Task: estimate the DFT (r2SCAN) result for Fe14GaV (Cmmm).
Answer: V 3d projected DOS at the Fermi level (states/eV per V atom) 0.40, Fe 3d projected DOS at the Fermi level (states/eV per Fe atom) 0.41, Ga 4s projected DOS at the Fermi level (states/eV per Ga atom) 0.024 and Ga 4p projected DOS at the Fermi level (states/eV per Ga atom) 0.27

Task: estimate the DFT (r2SCAN) result for YFeGe2 (P21/m).
Answer: Y 4d projected DOS at the Fermi level (states/eV per Y atom) 0.50, Fe 3d projected DOS at the Fermi level (states/eV per Fe atom) 0.83, Ge 4s projected DOS at the Fermi level (states/eV per Ge atom) 0.034 and Ge 4p projected DOS at the Fermi level (states/eV per Ge atom) 0.22

Task: estimate the DFT (r2SCAN) result for HfIn5Ti4 (P4/mmm).
Answer: Hf 5d projected DOS at the Fermi level (states/eV per Hf atom) 0.81, Ti 3d projected DOS at the Fermi level (states/eV per Ti atom) 0.81, In 5s projected DOS at the Fermi level (states/eV per In atom) 0.009 and In 5p projected DOS at the Fermi level (states/eV per In atom) 0.13

Task: estimate the DFT (r2SCAN) result for In3La2Pd4 (Cmce).
Answer: La 5d projected DOS at the Fermi level (states/eV per La atom) 0.87, La 4f projected DOS at the Fermi level (states/eV per La atom) 0.10, Pd 4d projected DOS at the Fermi level (states/eV per Pd atom) 0.28, In 5s projected DOS at the Fermi level (states/eV per In atom) 0.060 and In 5p projected DOS at the Fermi level (states/eV per In atom) 0.62

Task: estimate the DFT (r2SCAN) result for CoGdSi (P4/nmm).
Answer: Gd 5d projected DOS at the Fermi level (states/eV per Gd atom) 0.69, Gd 4f projected DOS at the Fermi level (states/eV per Gd atom) 0.029, Co 3d projected DOS at the Fermi level (states/eV per Co atom) 0.49 and Si 3p projected DOS at the Fermi level (states/eV per Si atom) 0.22

Task: estimate the DFT (r2SCAN) result for MgCoRuSn (F-43m).
Answer: Co 3d projected DOS at the Fermi level (states/eV per Co atom) 0.32, Ru 4d projected DOS at the Fermi level (states/eV per Ru atom) 0.44, Sn 5s projected DOS at the Fermi level (states/eV per Sn atom) 0.024 and Sn 5p projected DOS at the Fermi level (states/eV per Sn atom) 0.20

Task: estimate the DFT (r2SCAN) result for AlC2Cr4Zn (P-6m2).
Answer: Cr 3d projected DOS at the Fermi level (states/eV per Cr atom) 0.85, Zn 3d projected DOS at the Fermi level (states/eV per Zn atom) 0.010, Al 3p projected DOS at the Fermi level (states/eV per Al atom) 0.074 and C 2p projected DOS at the Fermi level (states/eV per C atom) 0.097

Task: estimate the DFT (r2SCAN) result for Ga3Ge2PtSr3 (P-62m).
Answer: Sr 4d projected DOS at the Fermi level (states/eV per Sr atom) 0.26, Pt 5d projected DOS at the Fermi level (states/eV per Pt atom) 0.16, Ga 4s projected DOS at the Fermi level (states/eV per Ga atom) 0.052, Ga 4p projected DOS at the Fermi level (states/eV per Ga atom) 0.36, Ge 4s projected DOS at the Fermi level (states/eV per Ge atom) 0.007 and Ge 4p projected DOS at the Fermi level (states/eV per Ge atom) 0.41